DFT results

MnSn3O8 (manganese tin oxide) (Pmmm, orthorhombic) was studied in r²SCAN+rVV10, where its bulk modulus B0 equals 218 GPa.
Within r²SCAN and HSE06, Ba5Ru2O9Br2 (P6_3/mmc, hexagonal) is found to have an ε∞ of 3.71, an ionic dielectric constant ε_ion of 8.72, a refr. index of 1.93, a linear birefringence of 0.062, a reflectance in the transparent region below the gap of 0.100 and an electronic polarizability of 43.3 Å³ per formula unit.
Within r²SCAN+rVV10, NpZrS4 (neptunium zirconium sulfide) (C2/m, monoclinic) is found to have a distance to the convex hull of 109 meV atom⁻¹, an atomization energy per atom of 5.61 eV per atom, a density ρ of 5.03 g/cm³ and a formation energy E_f calculated with spin–orbit coupling (SOC) of -1.746 eV per atom.
Within r²SCAN with HSE06 band edges, a F vacancy defect in YOF (P2_1/c, monoclinic) (Δμ at the growth limit of lowest defect ΔHf) (remark: further charges may be stable) is found to have a formation energy in the +1 charge state with the Fermi level at the valence band maximum of -3.74 eV and a formation energy in the -1 charge state with the Fermi level at the valence band maximum of 5.96 eV.
intermetallic Mg5Cu2Ga5 (C2/m, monoclinic) was studied in DFT-r2SCAN, where its bare intraband plasma frequency ħω_p equals 6.60 eV, its minimum Drude plasma frequency over polarization directions equals 5.89 eV, its lowest volume plasmon energy Ep equals 13.26 eV, its plasmonic quality factor −ε1/ε2 at 633 nm equals 0.73, its solar absorptance at zero transmittance equals 24 % and its visible light transmission (VLT) through a 10 nm film equals 17 %.
Na3Eu(CO3)3 (Ama2) was studied in DFT-r2SCAN, where its single-crystal elastic constant C44 equals 33.7 GPa, its single-crystal elastic constant C55 equals 27.2 GPa and its single-crystal elastic constant C66 equals 26.7 GPa.
Within r²SCAN shifted to the HSE06 gap, ScAlCr2S6 (scandium aluminum chromium sulfide) (R3, rhombohedral) is found to have a computed absorption threshold measured from the band-gap energy of 0.45 eV, a direct absorption edge (α = 10 μm⁻¹) of 2.29 eV, an absorption coefficient at 589 nm from direct transitions of 4.7 per μm and an ideal solar cell efficiency for a 0.5 μm thick absorber with direct absorption only of 16.7 %.
AgZnGaTe3 (silver zinc gallium telluride) (Cm, monoclinic) was studied in r²SCAN+rVV10, where its average phonon frequency of the Ag atoms equals 83 cm⁻¹, its average phonon frequency of the Zn atoms equals 138 cm⁻¹, its average phonon frequency of the Ga atoms equals 159 cm⁻¹ and its average phonon frequency of the Te atoms equals 114 cm⁻¹.
Within r²SCAN + spin-orbit coupling, p-type transport in Bi2MgSnO6 (bismuth magnesium tin oxide) (R3, rhombohedral) is found to have a Seebeck coefficient at 600 K and a carrier concentration of 1e+18 cm⁻³ of 813 μV/K, a Seebeck coefficient at 600 K and a carrier concentration of 1e+19 cm⁻³ of 615 μV/K, a Seebeck coefficient at 600 K and a carrier concentration of 1e+20 cm⁻³ of 417 μV/K and a Seebeck coefficient at 600 K and a carrier concentration of 1e+21 cm⁻³ of 222 μV/K.
Within LC-ωPBE, AgGa2AsSe2 (I-4m2, tetragonal) is found to have a computed min. direct gap of 5.483 eV.
Within DFT-r2SCAN, a single chromium impurity atom in Ti8CN4 (P-4m2, tetragonal) is found to have a dissolution energy of chromium of 0.99 eV, an enthalpy of dissolution per Cr atom at saturation of 0.99 eV and a ΔV_rel(Cr) of -1.8 Å^3.
Within DFT-HSE06, intermetallic Pd4Cu5(110) (I4/mmm, tetragonal) (t_film = 11.3 Å) is found to have a DOS within ~0.2 eV of EF of 0.294 states/eV per atom.